r2SCAN+rVV10 predicts that TcBaBr6 [R-3m, #166] has a density of 4.83 g/cm^3, an energy above the convex hull of competing phases of 37 meV per atom and a cohesive energy (E_coh) of 3.50 eV per atom.